{"formula": "Cu2MnSrBaAs2O2", "sg": "I4mm", "xc": "r²SCAN", "mean Ba Bader volume [Å^3]": 23.6, "mean Sr Bader volume [Å^3]": 16.3, "mean Mn Bader volume [Å^3]": 11.0, "mean Cu Bader volume [Å^3]": 13.8, "mean As Bader volume [Å^3]": 25.1, "mean O Bader volume [Å^3]": 13.3}
{"formula": "PuNaK2F8", "sg": "I4/mmm", "xc": "r2SCAN+U", "valence band edge splitting ΔE_v between spin channels [eV]": 0.11, "conduction band edge splitting ΔE_c between spin channels [eV]": 1.20}
{"formula": "HgSn3STe3", "sg": "R3m", "xc": "r²SCAN", "density of electronic states g(E) within roughly 0.2 eV on either side of the Fermi level [states/eV per atom]": 0.256}
{"formula": "V4MgSe8", "sg": "C2/m", "xc": "r²SCAN", "mean Mg Bader volume [Å^3]": 6.0, "mean V Bader volume [Å^3]": 10.1, "mean Se Bader volume [Å^3]": 28.6}
{"formula": "WO2(TeO3)", "sg": "Cc", "case": "holes", "xc": "HSE06 with spin–orbit coupling", "peak relaxation-time-normalized power factor at 300 K [×10¹⁰ W/(m K² s)]": 12, "peak relaxation-time-normalized power factor at 600 K [×10¹⁰ W/(m K² s)]": 29, "peak relaxation-time-normalized power factor at 900 K [×10¹⁰ W/(m K² s)]": 39}
{"formula": "Dy2OS2", "sg": "Pnma", "xc": "r²SCAN", "mean force-constant self-term for Dy [N/m]": 171, "mean force-constant self-term for O [N/m]": 183, "mean force-constant self-term for S [N/m]": 111}
{"formula": "Zn2GdLaSb2O2", "sg": "P4mm", "xc": "r²SCAN", "E_hull [meV/atom]": 6, "cohesive energy (E_coh) [eV atom⁻¹]": 4.59, "theoretical density [g/cm^3]": 7.05, "formation energy per atom including spin-orbit coupling [eV atom⁻¹]": -1.885}
{"formula": "NpOCl4", "sg": "I4/m", "xc": "r2SCAN+rVV10 shifted to the HSE06 gap", "ordinary index n_o at 589 nm (E ⊥ c)": 2.46, "real part of the refractive index for E ∥ c at 589 nm": 2.19}
{"formula": "(100)-oriented half-Heusler PtGdSb surface", "case": "terminated by GdSb over Pt, from the bulk band edges", "xc": "HSE06", "surface ionisation energy [eV]": 3.34}
{"formula": "Pt5Cu3", "sg": "P1", "xc": "r²SCAN", "ε″ (interband, 0.5 eV)": 129, "ε″ (interband, 0.75 eV)": 95, "ε″ (interband, 1 eV)": 77, "ε″ (interband, 1.25 eV)": 57, "ε″ (interband, 1.5 eV)": 40, "ε″ (interband, 2 eV)": 23}
{"formula": "C4H7N3O4S", "sg": "P2_1/c", "xc": "r2SCAN+rVV10 shifted to the HSE06 gap", "static refractive index n(0)": 1.71, "ε_inf": 2.93, "real refractive index (589 nm)": 1.75, "optical anisotropy Δn in the long-wavelength limit": 0.148, "birefringence Δn at 589 nm": 0.160, "V_d": 27}
{"formula": "V4Co5As5", "sg": "I-4", "xc": "r²SCAN", "effective mass of holes in the a–b plane [m_e]": 9.5, "hole effective mass along the c axis [m_e]": 2.2}
{"formula": "ZrScN2", "sg": "P4/mmm", "xc": "HISS", "computed band gap [eV]": 0.00}
{"formula": "V4SnO12", "sg": "C2", "case": "p-type carriers", "xc": "r2SCAN with spin–orbit coupling", "remark": "The holes are so heavy that they may hop rather than move in bands, which the calculation assumes", "peak relaxation-time-normalized power factor at 300 K [×10¹⁰ W/(m K² s)]": 5.2, "peak relaxation-time-normalized power factor at 600 K [×10¹⁰ W/(m K² s)]": 5.0, "peak relaxation-time-normalized power factor at 900 K [×10¹⁰ W/(m K² s)]": 5.2}
{"formula": "ε-GaSe", "case": "Sb_Se center, Wyckoff 2i, x = 2/3, y = 1/3, z = 0.15, growth conditions giving the defect its lowest formation energy", "xc": "r2SCAN+rVV10 with HSE06 band edges", "formation energy with the Fermi level at midgap [eV]": 0.61}
{"formula": "layered perovskite Nb2Sr2O7", "sg": "Cmc2_1", "case": "conduction-band electrons", "xc": "r2SCAN with spin–orbit coupling", "peak relaxation-time-normalized power factor at 300 K [×10¹⁰ W/(m K² s)]": 5.7, "peak relaxation-time-normalized power factor at 600 K [×10¹⁰ W/(m K² s)]": 15, "peak relaxation-time-normalized power factor at 900 K [×10¹⁰ W/(m K² s)]": 25}